Simulation summary

NaAg5I6 [P3m1] | HSE06+D3 | unit cell volume (12 atoms) 381.5 Å³
CuHg2BS4 [I-4] | r2SCAN+rVV10 | unit cell volume 303.4 Å³ | number of atoms in the cell 16 | volume per atom 18.96 Å³
simple cubic Bi [Pm-3m] | DFT-r2SCAN | unit cell volume 34.35 Å³ | number of atoms in the cell 1
MnRhSn [P63/mmc] | DFT-r2SCAN | unit cell volume (Z = 2) 99.66 Å³
LiCaAlN2 [No. 14] | DFT-r2SCAN | unit cell volume (20 atoms) 227.6 Å³
Zn5S2SeTe2 [No. 8] | DFT-PBEsol | unit cell volume (20 atoms) 460.8 Å³
Sr2CuO2Br [No. 166] | DFT-PBEsol | unit cell volume (hexagonal axes, 18 atoms) 393.1 Å³
Ag2La4HgSn [No. 47] | HISS | unit cell volume 236.3 Å³ | number of atoms in the cell 8 | volume per atom 29.54 Å³
Nb2Si3C5 [No. 44] | DFT-r2SCAN | unit cell volume 237.6 Å³ | number of formula units Z 2
In5P2As2Sb [No. 119] | DFT (LDA) | unit cell volume 552.9 Å³ | number of atoms in the cell 20
WZr3Si3Ge [No. 6] | DFT-r2SCAN | unit cell volume 135.1 Å³ | number of formula units Z 1 | volume per atom 16.89 Å³
LiPt4Cu7 [No. 10] | DFT-r2SCAN | unit cell volume 153.8 Å³ | number of atoms in the cell 12
Ti2CuSi2 [C2/m] | DFT-r2SCAN | unit cell volume (Z = 4) 283.0 Å³
Nb2SnC MAX phase | DFT-r2SCAN | unit cell volume 127.2 Å³ | number of formula units Z 2
BaMg2Bi2 [P-3m1] | DFT-PBEsol | unit cell volume 167.5 Å³ | number of formula units Z 1
In4SnSe8 [No. 160] | HSEsol | unit cell volume (hexagonal axes) 1029 Å³ | number of atoms in the cell 39
Cs2PdH6 [No. 225] | PET-MAD-S 1.6 (machine-learned potential) | unit cell volume (Z = 4) 722.9 Å³ | volume per atom 20.08 Å³
Ta4N5 [No. 87] | DFT-r2SCAN | unit cell volume 201.1 Å³ | number of formula units Z 2 | volume per atom 11.17 Å³
RuRh [No. 129] | DFT (LDA) | unit cell volume 52.98 Å³ | number of formula units Z 2
TaCu [No. 187] | EAM (force field) | unit cell volume (Z = 1) 28.63 Å³
TaMoO [No. 4] | DFT-r2SCAN | unit cell volume 1083 Å³ | number of formula units Z 26
Ba2SrZr3O9 [No. 156] | DFT-PBEsol | unit cell volume 216.7 Å³ | number of formula units Z 1
AgIn2Sn [No. 8] | BEEF-vdW | unit cell volume 207.7 Å³ | number of atoms in the cell 8
MnBeTe2 [No. 8] | LC-ωPBE (remark: not the ground state) | unit cell volume (24 atoms) 631.8 Å³